First-principles data

Within HSE06, Al2Ga3PAs4 [R3m, rhombohedral] (uniaxial strain ε = -1.6% along [11-20]) is found to have a unit-cell parameter a of 3.986 Å, a unit cell dimension c of 48.98 Å, a D_calc of 4.437 g cm⁻³, a mean nearest-neighbour distance of 2.419 Å, a shortest Al–neighbor distance in the first coordination shell of 2.435 Å and a longest Al bond length in the first coordination shell of 2.460 Å.